DFT results

Q: What does PET-MAD-S 1.6 (machine-learned potential) give for SrCaScAg4Ge3 (I212121)?
A: The conventional cell volume is 871.2 Å³ and the number of atoms in the cell is 40.

Task: estimate the rVV10 result for NbSnTe2SSe (Pm).
Answer: conventional cell volume (6 atoms) 171.4 Å³

Task: estimate the DFT-r2SCAN result for Gd₂Th₅O₁₃ (#1).
Answer: conventional cell volume 303.0 Å³, number of atoms in the cell 20 and volume per atom 15.15 Å³

Task: estimate the BLYP result for LaAuCu₂ (#160).
Answer: conventional cell volume (hexagonal axes) 260.1 Å³ and number of atoms in the cell 12

Q: What does PBEsol+D3(BJ) give for In (#191)?
A: The conventional cell volume is 25.04 Å³ and the number of atoms in the cell is 1.

Task: estimate the DFT-r2SCAN result for ordered CsSn₀.₅Ge₀.₅Br₃ (#11).
Answer: conventional cell volume (20 atoms) 802.6 Å³

Q: What does GFN1-xTB (tight binding) give for cubic InN?
A: The conventional cell volume (8 atoms) is 139.3 Å³.

Q: What does MEAM (force field) give for TiNi₄Al (#216)?
A: The conventional cell volume (24 atoms) is 294.8 Å³.

Q: What does r2SCAN+D4 give for CdSiF₆ (#225)?
A: The conventional cell volume (Z = 4) is 472.9 Å³.

Q: What does DFT-r2SCAN give for Fe₃Ru₃Ag (#12)?
A: The conventional cell volume is 756.6 Å³ and the number of formula units Z is 8.

Q: What does DFT-r2SCAN give for Y₂Zr₂N₃ (#12)?
A: The conventional cell volume (14 atoms) is 216.7 Å³.

Q: What does r2SCAN+U give for CoFeIn₂AlO₇ (#186)?
A: The conventional cell volume is 275.8 Å³, the number of formula units Z is 2 and the volume per atom is 11.49 Å³.

Task: estimate the RPBE result for Bi2RuFeO6 (R3).
Answer: conventional cell volume (hexagonal axes, 30 atoms) 399.4 Å³ and volume per atom 13.31 Å³

Task: estimate the HSEsol result for Ba₂AsCl (#141).
Answer: conventional cell volume 563.8 Å³, number of formula units Z 4 and volume per atom 35.24 Å³

Task: estimate the r2SCAN+U result for Ca₆FeCr₅O₂₄ (#119).
Answer: conventional cell volume 979.9 Å³ and number of formula units Z 2

Task: estimate the DFT-r2SCAN result for Ir₅Al₆ (#71).
Answer: conventional cell volume (22 atoms) 313.9 Å³ and volume per atom 14.27 Å³

Q: What does r2SCAN+rVV10 give for SnB₂O₃F₂ (#157)?
A: The conventional cell volume (8 atoms) is 81.76 Å³ and the volume per atom is 10.22 Å³.

Q: What does DFT-r2SCAN give for La₂MnPtO₆ (#148)?
A: The conventional cell volume (hexagonal axes, 30 atoms) is 381.0 Å³.

Task: estimate the DFT-PBEsol result for Ca₂PdPt₃ (#166).
Answer: conventional cell volume (hexagonal axes, 18 atoms) 329.5 Å³ and volume per atom 18.30 Å³

Q: What does DFT-r2SCAN give for K3Cu3NiF12 (R-3m)?
A: The conventional cell volume (hexagonal axes) is 735.3 Å³, the number of atoms in the cell is 57 and the volume per atom is 12.90 Å³.

Task: estimate the DFT-r2SCAN result for Ti₅Si₃N (#193).
Answer: conventional cell volume (18 atoms) 244.4 Å³

Q: What does DFT (LDA) give for PbCdSe₂ (#156)?
A: The conventional cell volume is 127.4 Å³ and the number of atoms in the cell is 4.

Q: What does Stillinger-Weber (force field) give for Cd5Hg2Se7 (R3m)?
A: The conventional cell volume (hexagonal axes) is 1168 Å³, the number of formula units Z is 3 and the volume per atom is 27.81 Å³.

Q: What does r2SCAN+rVV10 give for Ti3O4F4 (P-4m2)?
A: The conventional cell volume (11 atoms) is 124.7 Å³.